Simulation summary

When Ge₃SSeTe (space group P3m1, #156) is calculated with DFT-PBEsol, the energy of formation is -0.20 eV/atom.